Calculated properties

- TiPt3 intermetallic in I4/mmm: rMS-RPBEl unit cell volume (Z = 2) 119.5 Å³
- strontium aluminum nitride SrAlN in P4/nmm: PBEsol unit cell volume 109.4 Å³, number of atoms in the cell 6
- K3LuCl6 in R3: PBE unit cell volume (hexagonal axes) 999.6 Å³, number of formula units Z 3, volume per atom 33.32 Å³
- lanthanum neodymium oxide La2NdO4 in P3m1: r2SCAN unit cell volume (7 atoms) 140.8 Å³